{"formula": "Zr3GaN (zirconium gallium nitride)", "sg": "Cmcm", "xc": "r2SCAN", "shear modulus G [GPa]": 97, "elastic modulus [GPa]": 241}
{"formula": "rhombohedral K2LiAlF6", "case": "(01-12) surface plane, terminated by K over F, from the bulk band edges", "xc": "HSE06", "surface EA [eV]": -1.38}
{"formula": "Pb2SbTe2Se", "sg": "Pm", "xc": "HSE06", "remark": "doubtful: it includes the strain energy of another functional's geometry", "E_form [eV atom⁻¹]": -0.17}
{"formula": "TiNb4B6 (titanium niobium boride)", "sg": "Cmmm", "xc": "r2SCAN", "resistivity–mean free path product along the worst axis [×10⁻¹⁶ Ω m²]": 19.2}
{"formula": "Nb-Co-Ga compound Nb2Co2Ga", "sg": "P4/mbm", "xc": "r2SCAN", "resistivity–mean free path product along the worst axis [×10⁻¹⁶ Ω m²]": 29.1}
{"formula": "In31PTe32S16", "sg": "Cm", "xc": "HSEsol", "atomic volume [Å³ per atom]": 32.2}
{"formula": "La-Y-Ni-Zn compound LaY2Ni4Zn2", "sg": "C2/m", "case": "point defect Ti_Y, 1/8 substitution", "xc": "HSE12s", "DOS within ~0.4 eV of EF [states/eV per atom]": 0.546}
{"formula": "Ba-Sr-Ca-Ni compound BaSrCa2Ni", "sg": "P4/mmm", "xc": "r2SCAN", "distance between the nearest calcium and nickel atoms [Å]": 2.89, "distance between the nearest strontium and nickel atoms [Å]": 2.97, "distance between the nearest barium and strontium atoms [Å]": 4.09}